[r2SCAN+rVV10] tungsten sulfide (W₄S₉) [Amm2], NM calculation: average volume per atom = 19.5 Å3/atom
[DFT-r2SCAN] ordered CoPt₄Zn₀.₅Cd₀.₅ [I4/mmm], at 10 GPa: wavenumber of the lowest-lying optical phonon at the Brillouin zone centre (negative if imaginary) = -43.00 cm⁻¹